DFT results

Q: What does PBE give for Ti2BS in P63/mmc?
A: The net magnetic moment μ is 0.00 μB/atom.

Q: What does PBEsol+DMFT at 600 K, paramagnetic give for Sr3MnN3 in P63/m (double counting: following, kelvin: 600)?
A: The DMFT gap in the paramagnetic phase is 0.0 eV, the DMFT mass renormalization is 3.2, the Sommerfeld parameter γ per f.u. in dynamical mean-field theory (DMFT) is 47.4 mJ/(mol K²), the largest persistent on-site moment along one axis in the paramagnetic DMFT solution is 1.8 Bohr magnetons and the largest DMFT instantaneous on-site magnetic moment (z component) is 2.32 Bohr magnetons.

Task: estimate the r2SCAN result for Ca2MgNi3N3 in P-62m.
Answer: calculated band gap 0.00 eV

Q: What does r2SCAN give for Ce2CoGe in Amm2?
A: The calculated density is 7.55 g/cm³, the decomposition energy ΔE_d (compound minus competing phases) is 120 meV atom⁻¹, the cohesive energy of the solid is 4.61 eV per atom and the total DOS at the Fermi energy is 0.86 per eV per atom.